We ran PBE on SnPbHf2O6 (Amm2) and found that its unit cell volume is 293.9 Å³ and its number of formula units Z is 2.